{"compound": "YbSn3", "space_group": "Pm-3m", "system": "(111) surface, ending in YbSn3 over YbSn3", "method": "DFT-r2SCAN", "surface energy per unit area [J/m^2]": 0.53}
{"compound": "tetragonal ScCuGa4(101)", "space_group": "No. 139", "method": "DFT-PBEsol", "surface energy per unit area [J/m^2]": 1.15}
{"compound": "orthorhombic ZnHf2O5(100)", "space_group": "No. 63", "method": "DFT-r2SCAN", "surface energy per unit area [J/m^2]": 1.05}
{"compound": "tetragonal Ta3Si2(111)", "space_group": "No. 127", "method": "r2SCAN+rVV10", "surface energy per unit area [J/m^2]": 2.58}